Computed values

Q: What does r2SCAN give for ilmenite-type zinc metagermanate [R-3, No. 148] (biaxial ε_∥ = -0.75%, (11-20) plane)?
A: The median of the energy distribution of optical transitions is 10.78 eV, the strain-induced change in total energy is 1.358 meV per atom and the average in-plane stress (tensile positive) is -2.702 GPa.

Task: estimate the PBEsol result for Hg3BeS2Se2 [Cmm2, No. 35].
Answer: median of the energy distribution of optical transitions 3.326 eV

Task: estimate the rev-vdW-DF2 result for AsF3 [Ama2].
Answer: median of the energy distribution of optical transitions 8.713 eV

Task: estimate the GW (G0W0 from HSE06) result for Al2SeSBr2 [Pm].
Answer: median of the energy distribution of optical transitions 9.487 eV

Task: estimate the SCAN+rVV10 result for CuCNSe [P63mc].
Answer: median of the energy distribution of optical transitions 5.417 eV

Task: estimate the r2SCAN result for Pb3Te2Br2 [C2/m].
Answer: median of the energy distribution of optical transitions 3.338 eV

Task: estimate the r2SCAN result for MgK2SiTeSe3 [Cm, No. 8] (at the lattice parameters of MgTl2SiTeSe3).
Answer: median of the energy distribution of optical transitions 6.184 eV

Task: estimate the r2SCAN result for barium zinc oxide [R-3m, No. 166].
Answer: median of the energy distribution of optical transitions 8.009 eV

Task: estimate the r2SCAN result for CuSiPS [R3m] (on the lattice of CuSiAsS).
Answer: median of the energy distribution of optical transitions 4.411 eV

Q: What does r2SCAN give for ZnHfN2 [Fdd2]?
A: The median of the energy distribution of optical transitions is 6.492 eV.

Task: estimate the r2SCAN result for Y2Ga4ScAlN8 [Amm2].
Answer: median of the energy distribution of optical transitions 6.450 eV and ΔE_mix vs. Pmm2 YGa2AlN4 and Pmm2 YGa2ScN4 5.797 meV per atom

Task: estimate the HSE06 result for Ge2Mg2Se2STe [Cm, No. 8].
Answer: median of the energy distribution of optical transitions 3.941 eV and ΔE_mix vs. Cm Ge2Mg2S3Te and Cm Ge2Mg2Se3Te 8.098 meV per atom

Q: What does WC give for SrMgPF [P4/nmm, No. 129]?
A: The median of the energy distribution of optical transitions is 4.604 eV.

Q: What does r²SCAN+D3(BJ) give for CuC2N3 [Cmcm] (+2.4% shear strain between [001] and [100])?
A: The median of the energy distribution of optical transitions is 5.551 eV, the strain-induced change in total energy is -0.036 meV per atom and the shear stress component is 0.015 GPa.